Computed values

[Boltzmann transport with scattering in proportion to the density of states (r2SCAN's bands fitted to HSE06's, without spin-orbit coupling)] CuLiTe (I-4c2), temperature: 600, bands: hse06, doping: 21: Seebeck coefficient with 10²¹ electrons per cm³ at 600 K, with scattering in proportion to the density of states = -10 μV/K, Seebeck coefficient with 10²¹ holes per cm³ at 600 K, with scattering in proportion to the density of states = 58 μV/K